Calculated properties

When AcSBr [P63mc] is calculated with r²SCAN, the net moment per formula unit is 0.00 μB.
When Sr$_3$Sn$_4$Se$_7$ [P1, #1] is calculated with r²SCAN, the total spin moment is 0.00 μB/formula unit.
We ran r2SCANh on MoSb14O24 [P1] and found that its magnetic moment is 0.00 μB/formula unit.
We ran HSEsol on Ba$_2$CaRuO$_6$ [Fm-3m, #225] (remark: not the ground state) and found that its total moment μ$_{tot}$ is 2.0 μB per formula unit.
We ran HSE on platinum disulfide [P-3m1, #164] and found that its total moment μ$_{tot}$ is 0.00 μB per formula unit.
We ran r²SCAN on Fe7Ni [Im-3m] and found that its net magnetic moment is 19.63 μB per formula unit.
We ran HSE on Cu$_2$ScGaO$_4$ [P-3m1, #164] and found that its net moment is 0.00 μB/formula unit.
When V$_2$MoO$_7$ [P4mm, #99] is calculated with r2SCAN+U+rVV10, the magnetic moment is 0.00 μB per formula unit.